DFT results

| crystal | space group | method | calculated smallest direct gap including spin–orbit coupling (SOC) [eV] |
|---|---|---|---|
| AcAgSeTe | R-3m | r2SCAN+rVV10 | 1.34 |
| O8ScSe2Tl | C2/m | DFT (r2SCAN) | 4.20 |
| C10H26O6P2Sn | P-1 | r2SCAN+rVV10 | 5.96 |
| CuIP4 | P2_1 | DFT (r2SCAN) | 0.90 |
| C10H10Br8N2Sn | P-1 | r2SCAN+rVV10 | 2.53 |
| iodic acid (HIO3) | P2_12_12_1 | r2SCAN+rVV10 | 3.48 |
| HfPbS6U | P-31c | r2SCAN+rVV10 | 0.26 |
| Br6HgNaSc | P-31c | r2SCAN+rVV10 | 2.53 |
| Sr3TeO4Br2 | Amm2 | DFT (r2SCAN) | 4.05 |
| AcAs2Cs3O6 | P-3m1 | DFT (r2SCAN) | 3.88 |
| Se8Sn2Zr3 | C2/m | r2SCAN+rVV10 | 0.86 |
| Cs2H6HgZn2 | P-1 | DFT (r2SCAN) | 3.28 |